Simulation summary

Calculations on CuI containing 10^17 Na atoms/cm³, grown at 250 °C and anion richness 0.74 (0 = anion-poor, 1 = anion-rich) with VASP (PBEsol with hybrid band edges) yield a log10 of the hole concentration in cm⁻³ of 18.81, an EA − EV of 0.150 eV, a log10 of the solid solubility limit in atoms/cm³ of 16.31 and a supersaturation in energy terms of 0.0712 eV.

With VASP (PBEsol with hybrid band edges), we obtain for CuI–CuBr alloy (20% CuBr) doped with Li to 10^17.3 cm⁻³ and grown at 270 °C at anion share 1 a log10 of the hole concentration in cm⁻³ of 18.96 and a compensating charge density (log10 of the value in cm⁻³) of 17.49.

Calculations on ZnTe, doped with 10^19.23 cm⁻³ P, grown at 1000 °C with anion share 0.23 with our DFT code (r2SCAN) yield a log10 of the hole concentration in cm⁻³ of 19.23 and a supersaturation in energy terms of -0.660 eV.

Calculations on GaAs, doped with 10^18.3 cm⁻³ Zn, grown at 475 °C with anion share 0 and 10^−1 bar of hydrogen, annealed at 475 °C with VASP (PBEsol with hybrid band edges) yield a log10 of the hole concentration in cm⁻³ of 18.30, an EA − EV of 0.0223 eV, a compensating charge density (log10 of the value in cm⁻³) of 14.92 and a supersaturation in energy terms of 0.0874 eV.